DFT results

1. UMn2Na2Se6 (space group C2/m, no. 12): r2SCAN+rVV10 unscreened plasma frequency 1.12 eV, RMS Fermi velocity 2.65 ×10⁵ m/s, ρλ 114 ×10⁻¹⁶ Ω m², lowest free-carrier plasma energy 0.35 eV, largest principal plasma frequency 1.78 eV, product of bulk resistivity and mean free path (ρ_0λ) along the optimal axis 47.4 ×10⁻¹⁶ Ω m²
2. SrCa2LaAg4 (space group R-3m): DFT-r2SCAN unscreened plasma frequency 4.06 eV, RMS Fermi velocity 5.01 ×10⁵ m/s, ρλ 16.0 ×10⁻¹⁶ Ω m², lowest free-carrier plasma energy 3.94 eV, largest principal plasma frequency 4.11 eV, product of bulk resistivity and mean free path (ρ_0λ) along the optimal axis 15.4 ×10⁻¹⁶ Ω m²
3. RhNbTaTi (space group P4mm, no. 99): DFT-r2SCAN unscreened plasma frequency 4.86 eV, RMS Fermi velocity 4.94 ×10⁵ m/s, ρλ 11.4 ×10⁻¹⁶ Ω m², lowest free-carrier plasma energy 3.71 eV, largest principal plasma frequency 5.34 eV, product of bulk resistivity and mean free path (ρ_0λ) along the optimal axis 9.54 ×10⁻¹⁶ Ω m²
4. Y3Rh4In7 (space group C2/m): DFT-r2SCAN unscreened plasma frequency 3.50 eV, RMS Fermi velocity 4.52 ×10⁵ m/s, ρλ 19.3 ×10⁻¹⁶ Ω m², lowest free-carrier plasma energy 2.42 eV, largest principal plasma frequency 4.57 eV, product of bulk resistivity and mean free path (ρ_0λ) along the optimal axis 11.9 ×10⁻¹⁶ Ω m²
5. FeMgP (space group Pnma, no. 62): DFT-r2SCAN unscreened plasma frequency 2.72 eV, RMS Fermi velocity 3.43 ×10⁵ m/s, ρλ 24.4 ×10⁻¹⁶ Ω m², lowest free-carrier plasma energy 2.59 eV, largest principal plasma frequency 2.81 eV, product of bulk resistivity and mean free path (ρ_0λ) along the optimal axis 22.4 ×10⁻¹⁶ Ω m²
6. PdCoYSi2 (space group I-4m2, no. 119): DFT-r2SCAN unscreened plasma frequency 3.62 eV, RMS Fermi velocity 4.37 ×10⁵ m/s, ρλ 17.5 ×10⁻¹⁶ Ω m², lowest free-carrier plasma energy 2.98 eV, largest principal plasma frequency 4.63 eV, product of bulk resistivity and mean free path (ρ_0λ) along the optimal axis 11.6 ×10⁻¹⁶ Ω m²
7. PtRuSc2 (space group P4/mmm, no. 123): DFT-r2SCAN unscreened plasma frequency 4.35 eV, RMS Fermi velocity 7.04 ×10⁵ m/s, ρλ 20.2 ×10⁻¹⁶ Ω m², lowest free-carrier plasma energy 3.94 eV, largest principal plasma frequency 5.06 eV, product of bulk resistivity and mean free path (ρ_0λ) along the optimal axis 16.1 ×10⁻¹⁶ Ω m²
8. AgSBr3 (space group P-1, no. 2): r2SCAN+rVV10 unscreened plasma frequency 1.81 eV, RMS Fermi velocity 3.59 ×10⁵ m/s, ρλ 55.5 ×10⁻¹⁶ Ω m², lowest free-carrier plasma energy 0.30 eV, largest principal plasma frequency 2.94 eV, product of bulk resistivity and mean free path (ρ_0λ) along the optimal axis 21.7 ×10⁻¹⁶ Ω m²
9. Rh6CoV3 (space group P2_1/m, no. 11): DFT-r2SCAN unscreened plasma frequency 2.87 eV, RMS Fermi velocity 2.35 ×10⁵ m/s, ρλ 15.9 ×10⁻¹⁶ Ω m², lowest free-carrier plasma energy 2.18 eV, largest principal plasma frequency 3.30 eV, product of bulk resistivity and mean free path (ρ_0λ) along the optimal axis 12.0 ×10⁻¹⁶ Ω m²
10. PaLiRbTe4 (space group P2_1/m, no. 11): r2SCAN+rVV10 unscreened plasma frequency 2.07 eV, RMS Fermi velocity 5.89 ×10⁵ m/s, ρλ 70.1 ×10⁻¹⁶ Ω m², lowest free-carrier plasma energy 0.02 eV, largest principal plasma frequency 3.58 eV, product of bulk resistivity and mean free path (ρ_0λ) along the optimal axis 23.4 ×10⁻¹⁶ Ω m²
11. Ir3Ca2Ge4 (space group Cmce, no. 64): DFT-r2SCAN unscreened plasma frequency 2.99 eV, RMS Fermi velocity 3.19 ×10⁵ m/s, ρλ 20.4 ×10⁻¹⁶ Ω m², lowest free-carrier plasma energy 2.23 eV, largest principal plasma frequency 3.34 eV, product of bulk resistivity and mean free path (ρ_0λ) along the optimal axis 16.8 ×10⁻¹⁶ Ω m²
12. ZnIrW (space group P4/nmm, no. 129): DFT-r2SCAN unscreened plasma frequency 5.02 eV, RMS Fermi velocity 6.79 ×10⁵ m/s, ρλ 13.7 ×10⁻¹⁶ Ω m², lowest free-carrier plasma energy 3.65 eV, largest principal plasma frequency 5.58 eV, product of bulk resistivity and mean free path (ρ_0λ) along the optimal axis 11.0 ×10⁻¹⁶ Ω m²
13. Fe8Co2Ge (space group C2/m): DFT-r2SCAN unscreened plasma frequency 4.67 eV, RMS Fermi velocity 4.54 ×10⁵ m/s, ρλ 13.4 ×10⁻¹⁶ Ω m², lowest free-carrier plasma energy 4.59 eV, largest principal plasma frequency 4.78 eV, product of bulk resistivity and mean free path (ρ_0λ) along the optimal axis 12.4 ×10⁻¹⁶ Ω m²
14. Zn9Ru2Y3 (space group Immm, no. 71): DFT-r2SCAN unscreened plasma frequency 3.45 eV, RMS Fermi velocity 3.63 ×10⁵ m/s, ρλ 16.3 ×10⁻¹⁶ Ω m², lowest free-carrier plasma energy 2.44 eV, largest principal plasma frequency 4.27 eV, product of bulk resistivity and mean free path (ρ_0λ) along the optimal axis 10.9 ×10⁻¹⁶ Ω m²
15. GaMgYCa (space group F-43m, no. 216): DFT-r2SCAN unscreened plasma frequency 3.04 eV, RMS Fermi velocity 4.73 ×10⁵ m/s, ρλ 26.8 ×10⁻¹⁶ Ω m²
16. SnMn3C (space group Pm-3m, no. 221): DFT-r2SCAN unscreened plasma frequency 2.51 eV, RMS Fermi velocity 2.05 ×10⁵ m/s, ρλ 17.8 ×10⁻¹⁶ Ω m²
17. SnNi12Hf3 (space group P4/mmm, no. 123): DFT-r2SCAN unscreened plasma frequency 2.11 eV, RMS Fermi velocity 4.62 ×10⁵ m/s, ρλ 53.7 ×10⁻¹⁶ Ω m², lowest free-carrier plasma energy 1.47 eV, largest principal plasma frequency 2.37 eV, product of bulk resistivity and mean free path (ρ_0λ) along the optimal axis 40.8 ×10⁻¹⁶ Ω m²
18. Au2SrGe2 (space group I4/mmm, no. 139): DFT-r2SCAN unscreened plasma frequency 5.76 eV, RMS Fermi velocity 9.48 ×10⁵ m/s, ρλ 14.3 ×10⁻¹⁶ Ω m², lowest free-carrier plasma energy 5.16 eV, largest principal plasma frequency 6.80 eV, product of bulk resistivity and mean free path (ρ_0λ) along the optimal axis 11.2 ×10⁻¹⁶ Ω m²
19. Al3MnNb2 (space group P6_3/mmc, no. 194): DFT-r2SCAN unscreened plasma frequency 2.38 eV, RMS Fermi velocity 2.57 ×10⁵ m/s, ρλ 23.5 ×10⁻¹⁶ Ω m², lowest free-carrier plasma energy 2.22 eV, largest principal plasma frequency 2.69 eV, product of bulk resistivity and mean free path (ρ_0λ) along the optimal axis 19.3 ×10⁻¹⁶ Ω m²
20. In2Au3Ge (space group Cmc2_1, no. 36): DFT-r2SCAN unscreened plasma frequency 6.20 eV, RMS Fermi velocity 9.33 ×10⁵ m/s, ρλ 12.6 ×10⁻¹⁶ Ω m², lowest free-carrier plasma energy 5.60 eV, largest principal plasma frequency 6.68 eV, product of bulk resistivity and mean free path (ρ_0λ) along the optimal axis 11.0 ×10⁻¹⁶ Ω m²
21. Ir2Rh4Ti7B8 (space group Pm, no. 6): DFT-r2SCAN unscreened plasma frequency 3.65 eV, RMS Fermi velocity 3.82 ×10⁵ m/s, ρλ 15.7 ×10⁻¹⁶ Ω m², lowest free-carrier plasma energy 1.00 eV, largest principal plasma frequency 6.15 eV, product of bulk resistivity and mean free path (ρ_0λ) along the optimal axis 5.76 ×10⁻¹⁶ Ω m²
22. YZrRuIr (space group F-43m): DFT-r2SCAN unscreened plasma frequency 3.57 eV, RMS Fermi velocity 5.27 ×10⁵ m/s, ρλ 22.6 ×10⁻¹⁶ Ω m²
23. Ba8Pd4Pt (space group R-3m): DFT-r2SCAN unscreened plasma frequency 2.14 eV, RMS Fermi velocity 4.07 ×10⁵ m/s, ρλ 46.9 ×10⁻¹⁶ Ω m², lowest free-carrier plasma energy 2.13 eV, largest principal plasma frequency 2.15 eV, product of bulk resistivity and mean free path (ρ_0λ) along the optimal axis 45.3 ×10⁻¹⁶ Ω m²
24. ZnAgSc (space group P6_3/mmc, no. 194): DFT-r2SCAN unscreened plasma frequency 4.46 eV, RMS Fermi velocity 5.23 ×10⁵ m/s, ρλ 13.9 ×10⁻¹⁶ Ω m², lowest free-carrier plasma energy 3.99 eV, largest principal plasma frequency 5.26 eV, product of bulk resistivity and mean free path (ρ_0λ) along the optimal axis 10.2 ×10⁻¹⁶ Ω m²